DFT results

Crystal	Space group	Theory	Result
AuCuSr$_{4}$Sb$_{2}$	P4/mmm, no. 123	PBEsol	unit cell volume 233.0 Å³; number of formula units Z 1
Ru$_{2}$PbSrO$_{6}$	I-42m, no. 121	PBEsol	volume of the conventional unit cell 239.5 Å³; number of atoms in the cell 20